DFT results

## vaterite-type GdBO3 in C2/c, at 600 K
r2SCAN results
lattice thermal conductivity within one 100 nm grain (a): 2.5 W/(m K)
lattice thermal conductivity within one 100 nm grain (b): 2.4 W/(m K)
lattice thermal conductivity within one 100 nm grain (c): 3.0 W/(m K)

## ordered Mg0.25Zn0.75S in P-43m
r2SCAN results
remark: signs depend on the cell's orientation
Pockels coefficient (r41): -1.35 pm/V

## Sc3HfC2S2 in P3m1, (11-20) face, 6.8 Å film
r2SCAN results
work function: 3.11 eV

## KBa3Ga5Se10Cl2 in P1
r2SCAN+U, at the ground state's structure results
estimated depth of Ce³⁺'s 5d level below the conduction band: 0.95 eV

## Na3AlAs2 in Ibam, Se substituting for As, 1 in 16
r2SCAN results
remark: doubtful: the moment doesn't fit the electron count, so bands are partly filled on this k-mesh
theoretical widest gap near the Fermi level: 1.264 eV
theoretical gap between filled and empty levels: 0.000 eV

## zinc-blende GaAs in F-43m, B on Ga's site next to Si on Ga's site
HSE06 results
binding energy (positive if they attract) (Fermi level at the valence band's top): -0.05 eV
binding energy (positive if they attract) (Fermi level at mid-gap): -0.05 eV
binding energy (positive if they attract) (Fermi level at the conduction band's bottom): -0.05 eV
binding energy (positive if they attract) (between neutral defects): -0.05 eV

## SrCaMnGeO6 in Pc, (010) face
r2SCAN results
surface energy: 1.29 J/m2

## intermetallic Ta2W2Mo in I4mm
MACE-MPA-0 (machine-learned potential) results
energy of formation: -0.13 eV/atom

## intermetallic TaPd3Au in C2/m
r2SCAN results
field gradient Vzz (Ta): 10.2 ×10²¹ V/m²
field gradient's asymmetry (Ta): 0.60
quadrupole coupling size (Ta): 785 MHz
highest NQR line (Ta): 162 MHz

## monoclinic AgSCN
r2SCAN results
shear modulus: 8.0 GPa
Young's modulus: 21.5 GPa
Poisson ratio: 0.35
density: 3.85 g/cm³
hydrostatic bulk modulus: 19.7 GPa
universal anisotropy index: 4.1
measured: density 3.746 g/cm³

## Cs2MnCl4F2 in I4/mmm
r2SCAN+U+rVV10 results
net moment: 0.00 μB/atom

## Al8Si in I4/mmm
r2SCAN results
phonon-limited resistivity at 300 K: 4.4 μΩ cm